formula, symmetry, system, functional, result
PdAuSb2, P-3m1, -, r2SCAN, nearest neighbours (Pd–Sb) 2.77 Å; nearest neighbours (Pd–Au) 2.79 Å
orthorhombic silicon(IV) sulfide, -, at 600 K, r2SCAN+rVV10, frequency below which heat is carried (50%) 146 cm-1; frequency below which heat is carried (90%) 327 cm-1
Cr2Na2AsS6, "C2/m, #12", -, r2SCAN, "electrons per atom (filled shells, Cr 3d) 4.7; band centre from the valence band top (filled shells, Cr 3d) -2.29 eV; electrons per atom (filled shells, As 4s) 1.8; band centre from the valence band top (filled shells, As 4s) -10.69 eV; electrons per atom (filled shells, As 4p) 2.6; electrons per atom (filled shells, S 3p) 4.7"
Li, Im-3m, +2.4% uniaxial strain along [001], HSE06, "density of states within about 0.2 eV of the Fermi level 0.401 states/eV per atom; mean Fermi velocity 10.12 10⁵ m/s; energy relative to the unstrained cell -0.224 meV/atom; uniaxial stress, positive in tension 0.043 GPa"